First-principles data

formula & symmetry & theory & remark & result \\
\hline
LiCuPdO$_4$ & Imma & r²SCAN & - & net moment 0.00 μB/formula unit \\
VMo2Cr6 & C2/m & r²SCAN & - & total spin moment per formula unit 0.00 μB \\
Co$_2$PdCu$_2$ & C2/m & r²SCAN & another spin order may be lower & total magnetic moment 3.81 μB per formula unit \\
NaCl-type lanthanum antimonide & - & r²SCAN & - & magnetic moment 0.00 μB per formula unit \\
TlSrNpBr$_6$ & P$\bar{3}$1c & r2SCAN+U & - & total magnetic moment 4.00 μB/formula unit \\
KRh$_4$In$_5$ & P4/nmm & r2SCAN+rVV10 & - & net magnetic moment 0.00 μB/formula unit \\
Ba(SCN)$_2$ (barium thiocyanate) & C2/c & HSE06 & - & net moment 0.00 μB/formula unit \\
CeCuAsN & P4/nmm & r²SCAN & - & total magnetic moment 0.00 μB per formula unit \\
KNa2Ni2F7 & I4/mmm & r²SCAN & - & total spin moment per formula unit 0.00 μB \\
L12 FePt$_3$ & Pm$\bar{3}$m & HSE06 & other calculations of this phase find no net moment & net magnetic moment 5.33 μB per formula unit \\
EuCu$_2$Zn$_3$ & Pnma & PBE+U & another spin order may be lower & net moment per formula unit 7.29 μB \\
CaGaSiN$_3$ & Cc & GGA-PBE & - & total spin moment 0.00 μB/formula unit \\
L21 Ni$_2$MnSb & - & r²SCAN & - & total magnetic moment 4.25 μB per formula unit \\
HgBr$_2$ (mercuric bromide) & P$\bar{3}$m1 & r2SCAN+D4 & - & net magnetisation per formula unit 0.00 μ_B \\
CrMn2GaN & P4/mmm & rSCAN & doubtful; other calculations of this phase find no net moment & total magnetic moment 3.25 μB per formula unit \\
CsRbSe & R$\bar{3}$m & r2SCAN+rVV10 & - & magnetic moment 0.00 μB/formula unit \\